Q: What does vdW-DF3-opt2 give for CuAsTe3 (Cmc21)?
A: The unit-cell volume is 566.1 Å³ and the number of atoms in the cell is 20.